Simulation summary

At the r2SCAN meta-GGA level, Mg2TaN3 [Cmc21, #36] shows a piezoelectric coefficient e_33 along the direction of its maximum of 1.56 C m⁻², a d_33,max of 24.5 pC/N, a g_33,max of 174.6 mV m/N, a maximum shear piezoelectric coefficient of 27.9 pC/N, a hydrostatic piezoelectric coefficient d_h of 6.0 pC/N and a maximum thickness-extensional electromechanical coupling k_t² of 15.4 %.
At the SOGGA level, Ta3WB4 [Cm, #8] (Imm2 order) shows a density of states within about 0.4 eV of the Fermi energy of 0.280 states/eV per atom.
At the r2SCAN meta-GGA level, Sr2OsO6 [P21/c, #14] shows an E above hull of 15 meV per atom, an energy of cohesion of 5.27 eV atom⁻¹, a D_calc of 5.59 g/cc and a SOC-corrected formation energy of -2.075 eV atom⁻¹.
At the HSE06 hybrid DFT level, antisite Sb on the Mg sublattice (SbMg) in 6H-perovskite Ba3MgSb2O9 shows an E(+/3+) - E_VBM of 2.62 eV and an E_CBM - E(+/3+) of 2.19 eV.
At the r2SCAN meta-GGA level, PrCo2Al8 [Pbam, #55] shows a closest Co–Al contact distance of 2.32 angstrom and a closest Pr–Al contact distance of 3.14 angstrom.
According to r2SCAN+rVV10, AcPtBr [P-3m1, #164] has an occupation n_5d per Pt atom of 9.0, an occupied Pt 5d band centre relative to the VBM of -2.67 eV, an occupation n_6d per Ac atom of 1.8, an occupation n_5f per Ac atom of 0.4, an occupied Ac 5f band centre relative to the VBM of -2.88 eV and an occupation n_4p per Br atom of 5.3.
According to r2SCAN shifted to the HSE06 gap, RbF3 [P212121, #19] has a n (E ∥ a, λ = 589 nm) of 1.89, a b-axis refractive index at 589 nm of 1.95 and a real part of the refractive index for E ∥ c at 589 nm of 1.53.
At the r2SCAN with hybrid band edges level, a film of a-Hf0.7Ga0.3O1.85 on Ga2AsP (remark: a learned potential made the glass; this method failed its lab check) shows a conduction-band edge of Hf0.7Ga0.3O1.85 above that of Ga2AsP of 1.272 eV and a valence-band edge of Ga2AsP above that of Hf0.7Ga0.3O1.85 of 2.881 eV.